We ran DFT-r2SCAN on hexagonal Zr5Ge3O (space group P63/mcm) and found that its hull distance is 0.0 meV atom⁻¹, its E_coh per atom is 6.16 eV atom⁻¹, its density of states at the Fermi level is 0.46 per eV per atom, its unenhanced Sommerfeld coefficient γ is 9.81 mJ/(mol K²) and its volumetric mass density is 7.35 g/cm3.

When monoclinic K3Cu2NpCl9 (potassium copper neptunium chloride) (space group C2/m) is calculated with r²SCAN+rVV10, the hull distance is 63 meV atom⁻¹, the E_coh per atom is 3.65 eV atom⁻¹, the density of states at the Fermi level is 0.17 per eV per atom, the unenhanced Sommerfeld coefficient γ is 5.9 mJ/(mol K²), the volumetric mass density is 3.42 g/cm3 and the ΔHf (incl. SOC) is -1.796 eV atom⁻¹.

We ran DFT-r2SCAN on orthorhombic MgPdAu6 intermetallic (space group Fmmm) and found that its hull distance is 19 meV atom⁻¹, its E_coh per atom is 3.54 eV atom⁻¹, its density of states at the Fermi level is 0.30 per eV per atom, its unenhanced Sommerfeld coefficient γ is 5.60 mJ/(mol K²), its volumetric mass density is 15.98 g/cm3 and its ΔHf (incl. SOC) is -0.253 eV atom⁻¹.

We ran PBEsol+DMFT on tetragonal Zr3Ti2Cu intermetallic (space group P4/mmm) and found that its Sommerfeld coefficient γ is 20.370 mJ/(mol K²).

We ran DFT-r2SCAN on tetragonal Ca2CoZnC (calcium cobalt zinc carbide) (space group P4/mmm) and found that its hull distance is 122 meV atom⁻¹, its E_coh per atom is 3.67 eV atom⁻¹, its density of states at the Fermi level is 0.46 per eV per atom, its unenhanced Sommerfeld coefficient γ is 5.45 mJ/(mol K²) and its volumetric mass density is 3.82 g/cm3.

When tetragonal CuAgZnGa intermetallic (space group P4mm) is calculated with DFT-r2SCAN, the hull distance is 80 meV atom⁻¹, the E_coh per atom is 2.78 eV atom⁻¹, the density of states at the Fermi level is 0.24 per eV per atom, the unenhanced Sommerfeld coefficient γ is 2.24 mJ/(mol K²) and the volumetric mass density is 8.76 g/cm3.

We ran r²SCAN+rVV10, harmonic on monoclinic ZrSnF6 (zirconium tin fluoride) (space group P2/c) (element: Sn) and found that its ratio of upper to lower edge energy of the lowest-energy phonon gap with the r2SCAN meta-GGA (taken as 1 if gapless) is 1, its zero-point energy EZP from r2SCAN phonons is 48.2 meV atom⁻¹, its vibrational entropy S_vib at 298 K (r2SCAN) is 204.8 J/(mol K), its r2SCAN Sn-projected mean phonon frequency ⟨ω⟩ is 113 1/cm, its r²SCAN average force constant of tin is 124 N/m and its RMS displacement of Sn along one axis at 0 K (r2SCAN) is 0.0405 Å.

We ran DFT-r2SCAN on Ca3Pt4Al4 (space group I-43m) and found that its hull distance is 70 meV atom⁻¹, its E_coh per atom is 4.94 eV atom⁻¹, its density of states at the Fermi level is 0.46 per eV per atom, its unenhanced Sommerfeld coefficient γ is 11.8 mJ/(mol K²), its volumetric mass density is 7.33 g/cm3 and its ΔHf (incl. SOC) is -0.979 eV atom⁻¹.

We ran DFT-r2SCAN on Ni2MnGa (space group I4/mmm) and found that its electronic part of the specific heat is 1.2 J/(mol K).

We ran DFT-r2SCAN on tetragonal LaRh2Si2N (space group I4/mmm) and found that its hull distance is 0.0 meV atom⁻¹, its E_coh per atom is 6.09 eV atom⁻¹, its density of states at the Fermi level is 0.34 per eV per atom, its unenhanced Sommerfeld coefficient γ is 4.80 mJ/(mol K²) and its volumetric mass density is 7.24 g/cm3.

When B2 TiIr is calculated with DFT-r2SCAN, the hull distance is 112 meV atom⁻¹, the E_coh per atom is 6.75 eV atom⁻¹, the density of states at the Fermi level is 0.96 per eV per atom, the unenhanced Sommerfeld coefficient γ is 4.54 mJ/(mol K²), the volumetric mass density is 13.3 g/cm3 and the ΔHf (incl. SOC) is -0.837 eV atom⁻¹.

When tetragonal Pr5Sn3 intermetallic (space group I4/mcm) is calculated with DFT-r2SCAN, the hull distance is 0.0 meV atom⁻¹, the density of states at the Fermi level is 0.78 per eV per atom, the unenhanced Sommerfeld coefficient γ is 14.64 mJ/(mol K²), the volumetric mass density is 6.90 g/cm3, the total mag. moment w/o 4f contribution is 3.31 μB per formula unit and the ΔHf (incl. SOC) is -0.807 eV atom⁻¹.

When Mg2Zn3SeS4 (space group I-4m2) is calculated with DFT-r2SCAN, the constant-volume heat capacity at 50 K is 58 J/(mol K), the constant-volume heat capacity at 100 K is 126 J/(mol K), the constant-volume heat capacity at 200 K is 200 J/(mol K), the constant-volume heat capacity at 298 K is 224 J/(mol K), the constant-volume heat capacity at 600 K is 243 J/(mol K) and the constant-volume heat capacity at 1000 K is 247 J/(mol K).

When a 2D sheet of tetragonal Ni5AlSe2 (nickel aluminum selenide) (space group I4/mmm) (number of layers: 2) is calculated with PBEsol+DMFT, the Sommerfeld coefficient γ is 12.352 mJ/(mol K²).

We ran r²SCAN+rVV10 on MnSnTe2 (space group R-3m) and found that its hull distance is 54 meV atom⁻¹, its E_coh per atom is 3.36 eV atom⁻¹, its density of states at the Fermi level is 0.04 per eV per atom, its unenhanced Sommerfeld coefficient γ is 0.40 mJ/(mol K²), its volumetric mass density is 6.34 g/cm3 and its ΔHf (incl. SOC) is -0.360 eV atom⁻¹.

When HgGeSe (space group P21/m) is calculated with r²SCAN+rVV10, the hull distance is 70 meV atom⁻¹, the E_coh per atom is 2.60 eV atom⁻¹, the density of states at the Fermi level is 0.09 per eV per atom, the unenhanced Sommerfeld coefficient γ is 0.66 mJ/(mol K²), the volumetric mass density is 8.02 g/cm3 and the ΔHf (incl. SOC) is -0.098 eV atom⁻¹.